First-principles data

r2SCAN run on CoSnY3 (P21/m) finished: V_zz(Co) = -0.55 ×10²¹ V/m², electric field gradient asymmetry η at the cobalt nucleus = 0.60, Co quadrupolar coupling magnitude = 5.57 MHz, Co NQR frequency ν_NQR (highest line) = 1.15 MHz, V_zz(Sn) = -2.64 ×10²¹ V/m², electric field gradient asymmetry η at the tin nucleus = 0.89
r2SCAN run on YbCoIn5 (P4/mmm) finished: ytterbium 5d density of states at the Fermi energy per eV per ytterbium atom = 0.27, ytterbium 4f density of states at the Fermi energy per eV per ytterbium atom = 0.43, cobalt 3d density of states at the Fermi energy per eV per cobalt atom = 0.70, indium 5s density of states at the Fermi energy per eV per indium atom = 0.026, indium 5p density of states at the Fermi energy per eV per indium atom = 0.17
r2SCAN+rVV10 shifted to the HSE06 gap run on C15H10ClFO (P-1) finished: absorption threshold for vertical transitions at α = 10 μm⁻¹ = 3.23 eV, α_dir(589 nm) = 0.00 per μm, theoretical maximum power conversion efficiency of a 0.5 μm thick solar cell from direct absorption = 4.0 %
r2SCAN run on S3Sc2 (P-1) finished: K/μ = 1.54, P-wave velocity V_P = 6.44 km s⁻¹, transverse elastic wave velocity v_t = 3.80 km s⁻¹, mean acoustic wave velocity = 4.21 km s⁻¹, characteristic Debye temperature Θ = 451 K, κ_min = 1.0 W/mK
r2SCAN run on Au2CoSc8 (C2/m) finished: Curie temperature = 117 K, MFA critical temperature T_c = 161 K, Curie–Weiss temperature = 161 K, width of the magnon spectrum = 140 meV
r2SCAN+D3(BJ) run on BaCu2GeS3Se (P1), +2% biaxial strain in the (100) plane, other dimensions held finished: energy relative to the unstrained structure = 6.395 meV/atom, average in-plane normal stress (+ tensile, − compressive) = 2.165 GPa
r2SCAN+U run on Pb8MnSi6O21 (R-3c) finished: electron band mass = 2.00 mₑ
r2SCAN+rVV10 run on ordered Cs0.5Rb1.5NiO2 (Amm2) finished: maximum atom-resolved spin moment = 1.315 Bohr magnetons, mixing enthalpy with respect to I4/mmm Cs2NiO2 and I4/mmm Rb2NiO2 = 8.373 meV/atom
HSE06 run on AlMn (Pmma), (100) surface, thickness t = 21.3 Å (remark: doubtful: it includes the strain energy of another functional's geometry) finished: specific surface energy = 1.24 J/m²
PBEsol+DMFT run on Mg3Co2Ga (P4/mmm) finished: largest persistent d-electron local moment in the paramagnet = 0.484 Bohr magnetons, largest instantaneous d-shell magnetic moment = 1.373 Bohr magnetons, mass enhancement m*/m = 1.896
r2SCAN run on L21 Cu2InTm finished: average Bader volume of Tm = 14.9 Å^3, average Bader volume of Cu = 16.8 Å^3, average Bader volume of In = 20.7 Å^3
r2SCAN run on LiN3 (C2/m) finished: mean atomic volume = 10.7 Å3/atom